compound, symmetry, case, functional, remark, formation energy [eV/atom], lab value
MgMnTi2O6, R3, -, r2SCAN+U, -, -3.04, -
MgCd3SeTe3, R3m, -, r²SCAN, -, -0.75, -
Mg2Hg2S3Se, R3m, -, r2SCAN+rVV10, -, -0.93, -
Ca4Cu4As2BiSb, Imm2, -, optB88-vdW, -, -0.71, -
Ga0.867Mo0.133As, F-43m, disordered solid solution, r²SCAN, -, -0.28, -
MoN2F5, Immm, -, r2SCAN+U+rVV10, -, -1.91, -
LuZnSn2, P4/nmm, -, SevenNet-0 (machine-learned potential), -, -0.40, -
PdNO2F6, Cmmm, -, r2SCAN+D3(BJ), -, -0.94, -
Ba8CaY3Cu12O24, C2/m, -, r2SCAN+U, -, -2.13, -
ilmenite-type NaMnCl3, -, -, SevenNet-0 (machine-learned potential), -, -1.46, "formation enthalpy = -214.5 kcal/mol (298 K, solution calorimetry)"
Cu3BiTe4, C2/m, -, r²SCAN, -, -0.01, -
Sc2CoCu2, I4/mmm, -, r²SCAN, -, -0.27, -
K2NaRuCl6, C2/m, -, r2SCAN+rVV10, -, -1.68, -
Cu3Au3Ta2Se8, C222, -, HSE, -, -0.55, -
Ca2ScSbO6, C2/m, -, r²SCAN, -, -2.94, -
V3Mo, Cmcm, -, HSE, doubtful: it includes the strain energy of another functional's geometry, -0.08, -
Nb3Ru4Al, Cmmm, -, AM05, doubtful: it includes the strain energy of another functional's geometry, -0.34, -
HfTiSn2Se8, P-1, -, r²SCAN, doubtful: it includes the strain energy of another functional's geometry, -0.86, -
LaPd2Ag3, P6/mmm, -, r²SCAN, -, -0.42, -
NbZr2C, Cmcm, -, r²SCAN, -, -0.25, -
In2Ga6Se7S, P3m1, -, HSE06+D3(BJ), -, -0.65, -
WTi3C4, I4/mmm, -, r²SCAN, -, -0.85, -
Rb2AuSbS4, Pbcm, -, r2SCAN+rVV10, -, -0.78, -
MgZrSnO4, Pc, -, r2SCAN+rVV10, -, -2.83, -